{"formula": "orthorhombic ordered Sc0.5In0.5N", "sg": "Pmm2", "xc": "DFT-PBEsol", "Debye temperature derived from elastic moduli [K]": 608.8}
{"formula": "monoclinic Cu3Mg2Y2", "sg": "C2/m", "xc": "DFT-r2SCAN", "average volume per atom [Å³ per atom]": 20}